{"compound": "Cu2Pd6V", "space_group": "No. 12", "method": "r2SCAN", "energy above hull [meV/atom]": 30, "cohesive energy [eV/atom]": 4.28, "states at Fermi level [per eV per atom]": 0.65, "unenhanced Sommerfeld coefficient [mJ/(mol K²)]": 13.68, "density [g/cm³]": 10.71}
{"compound": "Rb2LaNb2O7", "space_group": "Cmcm", "method": "r2SCAN", "energy above hull [meV/atom]": 0.0, "cohesive energy [eV/atom]": 6.10, "states at Fermi level [per eV per atom]": 0.10, "unenhanced Sommerfeld coefficient [mJ/(mol K²)]": 2.9, "density [g/cm³]": 5.54}
{"compound": "IrIn6Ge2", "space_group": "P-62m", "method": "r2SCAN", "energy above hull [meV/atom]": 95, "cohesive energy [eV/atom]": 3.29, "states at Fermi level [per eV per atom]": 0.29, "unenhanced Sommerfeld coefficient [mJ/(mol K²)]": 6.21, "density [g/cm³]": 8.57, "formation energy with spin-orbit coupling [eV/atom]": -0.030}
{"compound": "CrRu5Ga4", "space_group": "P4/mmm", "method": "r2SCAN", "energy above hull [meV/atom]": 23, "cohesive energy [eV/atom]": 4.90, "states at Fermi level [per eV per atom]": 0.67, "unenhanced Sommerfeld coefficient [mJ/(mol K²)]": 15.9, "density [g/cm³]": 10.37}
{"compound": "AlGa3Ca3", "space_group": "No. 12", "method": "r2SCAN", "energy above hull [meV/atom]": 4, "cohesive energy [eV/atom]": 3.14, "states at Fermi level [per eV per atom]": 0.50, "unenhanced Sommerfeld coefficient [mJ/(mol K²)]": 8.26, "density [g/cm³]": 3.49}
{"compound": "La2IrPdP2", "space_group": "P-6m2", "method": "r2SCAN", "energy above hull [meV/atom]": 34, "cohesive energy [eV/atom]": 5.68, "states at Fermi level [per eV per atom]": 0.35, "unenhanced Sommerfeld coefficient [mJ/(mol K²)]": 4.98, "density [g/cm³]": 8.42, "formation energy with spin-orbit coupling [eV/atom]": -1.363}
{"compound": "PtIrYGe2", "space_group": "No. 129", "method": "r2SCAN", "energy above hull [meV/atom]": 51, "cohesive energy [eV/atom]": 5.80, "states at Fermi level [per eV per atom]": 0.45, "unenhanced Sommerfeld coefficient [mJ/(mol K²)]": 5.35, "density [g/cm³]": 11.37, "formation energy with spin-orbit coupling [eV/atom]": -0.850}
{"compound": "CuPd4V", "space_group": "No. 47", "method": "r2SCAN", "energy above hull [meV/atom]": 32, "cohesive energy [eV/atom]": 4.36, "states at Fermi level [per eV per atom]": 0.57, "unenhanced Sommerfeld coefficient [mJ/(mol K²)]": 8.10, "density [g/cm³]": 10.56}
{"compound": "Bi8Pd3La4", "space_group": "No. 115", "method": "r²SCAN+rVV10", "energy above hull [meV/atom]": 15, "cohesive energy [eV/atom]": 4.20, "states at Fermi level [per eV per atom]": 0.64, "unenhanced Sommerfeld coefficient [mJ/(mol K²)]": 22.8, "density [g/cm³]": 9.88, "formation energy with spin-orbit coupling [eV/atom]": -0.817}
{"compound": "ZnCuZr2", "space_group": "No. 123", "method": "r2SCAN", "energy above hull [meV/atom]": 54, "cohesive energy [eV/atom]": 4.38, "states at Fermi level [per eV per atom]": 1.10, "unenhanced Sommerfeld coefficient [mJ/(mol K²)]": 10.40, "density [g/cm³]": 7.25}
{"compound": "Zr3Mn8In", "space_group": "P3m1", "method": "r2SCAN", "energy above hull [meV/atom]": 14, "cohesive energy [eV/atom]": 3.92, "states at Fermi level [per eV per atom]": 0.67, "unenhanced Sommerfeld coefficient [mJ/(mol K²)]": 19.0, "density [g/cm³]": 6.94}
{"compound": "Pd2Sc2Y", "space_group": "No. 127", "method": "r2SCAN", "energy above hull [meV/atom]": 99, "cohesive energy [eV/atom]": 4.74, "states at Fermi level [per eV per atom]": 0.86, "unenhanced Sommerfeld coefficient [mJ/(mol K²)]": 10.10, "density [g/cm³]": 6.15}
{"compound": "Sn2Mg2Ba", "space_group": "No. 129", "method": "r2SCAN", "energy above hull [meV/atom]": 10, "cohesive energy [eV/atom]": 2.96, "states at Fermi level [per eV per atom]": 0.22, "unenhanced Sommerfeld coefficient [mJ/(mol K²)]": 2.60, "density [g/cm³]": 4.81, "formation energy with spin-orbit coupling [eV/atom]": -0.570}
{"compound": "La2Pt3AuSb4", "space_group": "P-4m2", "method": "r2SCAN", "energy above hull [meV/atom]": 67, "cohesive energy [eV/atom]": 4.76, "states at Fermi level [per eV per atom]": 0.28, "unenhanced Sommerfeld coefficient [mJ/(mol K²)]": 6.5, "density [g/cm³]": 10.95, "formation energy with spin-orbit coupling [eV/atom]": -0.885}
{"compound": "NbTi3N4", "space_group": "No. 221", "method": "r2SCAN", "energy above hull [meV/atom]": 61, "cohesive energy [eV/atom]": 6.69, "states at Fermi level [per eV per atom]": 0.43, "unenhanced Sommerfeld coefficient [mJ/(mol K²)]": 8.08, "density [g/cm³]": 6.17}
{"compound": "Hf2MnFe", "space_group": "P4/mmm", "method": "r2SCAN", "energy above hull [meV/atom]": 126, "cohesive energy [eV/atom]": 5.20, "states at Fermi level [per eV per atom]": 1.11, "unenhanced Sommerfeld coefficient [mJ/(mol K²)]": 10.48, "density [g/cm³]": 11.49, "formation energy with spin-orbit coupling [eV/atom]": -0.055}
{"compound": "Ga5Au3Sr2", "space_group": "No. 72", "method": "r2SCAN", "energy above hull [meV/atom]": 0.0, "cohesive energy [eV/atom]": 3.42, "states at Fermi level [per eV per atom]": 0.36, "unenhanced Sommerfeld coefficient [mJ/(mol K²)]": 8.6, "density [g/cm³]": 8.75, "formation energy with spin-orbit coupling [eV/atom]": -0.632}
{"compound": "RuNiAs", "space_group": "No. 11", "method": "r2SCAN", "energy above hull [meV/atom]": 64, "cohesive energy [eV/atom]": 4.78, "states at Fermi level [per eV per atom]": 0.53, "unenhanced Sommerfeld coefficient [mJ/(mol K²)]": 3.72, "density [g/cm³]": 10.07}
{"compound": "Pt2YB", "space_group": "No. 180", "method": "r2SCAN", "energy above hull [meV/atom]": 0.0, "cohesive energy [eV/atom]": 6.52, "states at Fermi level [per eV per atom]": 0.20, "unenhanced Sommerfeld coefficient [mJ/(mol K²)]": 1.88, "density [g/cm³]": 12.49, "formation energy with spin-orbit coupling [eV/atom]": -1.075}
{"compound": "In5Mg3", "space_group": "No. 139", "method": "r2SCAN", "energy above hull [meV/atom]": 17, "cohesive energy [eV/atom]": 2.24, "states at Fermi level [per eV per atom]": 0.36, "unenhanced Sommerfeld coefficient [mJ/(mol K²)]": 6.88, "density [g/cm³]": 5.71}
{"compound": "GdYPt2Ga4", "space_group": "Amm2", "method": "r2SCAN", "energy above hull [meV/atom]": 1, "cohesive energy [eV/atom]": 4.85, "states at Fermi level [per eV per atom]": 0.35, "unenhanced Sommerfeld coefficient [mJ/(mol K²)]": 6.56, "density [g/cm³]": 10.29, "formation energy with spin-orbit coupling [eV/atom]": -0.987}
{"compound": "Mn4VNb", "space_group": "No. 216", "method": "r2SCAN", "energy above hull [meV/atom]": 148, "cohesive energy [eV/atom]": 3.95, "states at Fermi level [per eV per atom]": 0.71, "unenhanced Sommerfeld coefficient [mJ/(mol K²)]": 10.08, "density [g/cm³]": 7.29}
{"compound": "CaYPd5P2", "space_group": "P4/mmm", "method": "r2SCAN", "energy above hull [meV/atom]": 60, "cohesive energy [eV/atom]": 4.64, "states at Fermi level [per eV per atom]": 0.19, "unenhanced Sommerfeld coefficient [mJ/(mol K²)]": 3.96, "density [g/cm³]": 8.00}
{"compound": "GaRuHf", "space_group": "No. 189", "method": "r2SCAN", "energy above hull [meV/atom]": 63, "cohesive energy [eV/atom]": 5.80, "states at Fermi level [per eV per atom]": 0.68, "unenhanced Sommerfeld coefficient [mJ/(mol K²)]": 4.77, "density [g/cm³]": 11.73, "formation energy with spin-orbit coupling [eV/atom]": -0.638}
{"compound": "Ba5Ag6", "space_group": "Cmmm", "method": "r2SCAN", "energy above hull [meV/atom]": 10, "cohesive energy [eV/atom]": 2.75, "states at Fermi level [per eV per atom]": 0.61, "unenhanced Sommerfeld coefficient [mJ/(mol K²)]": 15.8, "density [g/cm³]": 5.78}
{"compound": "Pt8RhY3", "space_group": "No. 160", "method": "r2SCAN", "energy above hull [meV/atom]": 86, "cohesive energy [eV/atom]": 6.19, "states at Fermi level [per eV per atom]": 0.76, "unenhanced Sommerfeld coefficient [mJ/(mol K²)]": 21.5, "density [g/cm³]": 14.74, "formation energy with spin-orbit coupling [eV/atom]": -0.906}
{"compound": "Y4Bi2PTe", "space_group": "P2/m", "method": "r²SCAN+rVV10", "energy above hull [meV/atom]": 74, "cohesive energy [eV/atom]": 4.98, "states at Fermi level [per eV per atom]": 0.27, "unenhanced Sommerfeld coefficient [mJ/(mol K²)]": 5.04, "density [g/cm³]": 6.83, "formation energy with spin-orbit coupling [eV/atom]": -1.405}
{"compound": "Pd4AcEu", "space_group": "No. 216", "method": "r2SCAN", "energy above hull [meV/atom]": 18, "cohesive energy [eV/atom]": 4.46, "states at Fermi level [per eV per atom]": 0.65, "unenhanced Sommerfeld coefficient [mJ/(mol K²)]": 9.18, "density [g/cm³]": 10.94, "formation energy with spin-orbit coupling [eV/atom]": -0.778}
{"compound": "In6Co5", "space_group": "No. 71", "method": "r2SCAN", "energy above hull [meV/atom]": 155, "cohesive energy [eV/atom]": 3.31, "states at Fermi level [per eV per atom]": 0.41, "unenhanced Sommerfeld coefficient [mJ/(mol K²)]": 10.7, "density [g/cm³]": 9.05}
{"compound": "La8SiBi3Te4", "space_group": "R-3m", "method": "r²SCAN+rVV10", "energy above hull [meV/atom]": 14, "cohesive energy [eV/atom]": 5.06, "states at Fermi level [per eV per atom]": 0.44, "unenhanced Sommerfeld coefficient [mJ/(mol K²)]": 16.8, "density [g/cm³]": 6.86, "formation energy with spin-orbit coupling [eV/atom]": -1.537}
{"compound": "Cu4Sr3Ge4", "space_group": "No. 71", "method": "r2SCAN", "energy above hull [meV/atom]": 30, "cohesive energy [eV/atom]": 3.75, "states at Fermi level [per eV per atom]": 0.40, "unenhanced Sommerfeld coefficient [mJ/(mol K²)]": 10.4, "density [g/cm³]": 5.84}
{"compound": "AgNa4", "space_group": "No. 88", "method": "r2SCAN", "energy above hull [meV/atom]": 68, "cohesive energy [eV/atom]": 1.39, "states at Fermi level [per eV per atom]": 0.37, "unenhanced Sommerfeld coefficient [mJ/(mol K²)]": 4.40, "density [g/cm³]": 2.06}